Computed values

Formula & Space group & System & Functional & Result \\
\hline
TiAl & P4/nmm & 4 + 4 superlattice & MEAM (force field) & V/N 17.0 Å³/atom \\
fluorite-type NbH2 & Fm-3m, no. 225 & -2.4% axial strain in the [001] direction & PBEsol & ρ(300 K) 11.5 uOhm cm \\